Formula & Space group & Method & Result \\
\hline
Hf4CN2 & C2/m & r²SCAN & EFG V_zz (C) 1.05 ×10²¹ V/m²; EFG asymmetry parameter η at the C site 0.78; EFG V_zz (N) -0.68 ×10²¹ V/m²; EFG asymmetry parameter η at the N site 0.43; absolute value of eQV_zz/h at the nitrogen nucleus 0.335 MHz; highest-frequency N NQR line 0.287 MHz \\
Ta2NbPt3 & Pmma & r²SCAN & EFG V_zz (Ta) -3.96 ×10²¹ V/m²; absolute value of eQV_zz/h at the tantalum nucleus 304 MHz; highest-frequency Ta NQR line 60.9 MHz; EFG V_zz (Nb) -2.98 ×10²¹ V/m² \\